First-principles data

compound  space group  method  Reuss bulk modulus at 300 K by a learned potential [GPa]
BeB₂C₂  Pmc2₁, No. 26  a learned potential, Reuss's bound at 300 K, on a structure that the potential relaxed and DFT didn't  143.8